Computed values

Q: What does MACE-MPA-0 (machine-learned potential) give for RuMo in P-3m1?
A: The unit-cell volume (4 atoms) is 59.65 Å³.

Q: What does HSE12 give for NaCa2GaO4 in I-42m?
A: The unit-cell volume (Z = 2) is 239.9 Å³.

Q: What does DFT (PBEsol) give for Sr2TeSeV4O16 in C2/m?
A: The unit-cell volume (48 atoms) is 724.7 Å³ and the volume per atom is 15.10 Å³.

Q: What does DFT (PBEsol) give for Y2TaNbO8 in P-4m2?
A: The unit-cell volume is 174.6 Å³, the number of formula units Z is 1 and the volume per atom is 14.55 Å³.